{"formula": "cubic Laves phase LaAl2", "xc": "first-order quasi-harmonic phonons in HSE06 (with r²SCAN's k-mesh correction)", "mean atomic volume at room temperature from the HSE06 hybrid functional with lattice vibrations included [Å^3/atom]": 22.81, "HSE06 share of the thermal expansion from γ > 0 modes offset by γ < 0 modes at room temperature [%]": 0.00}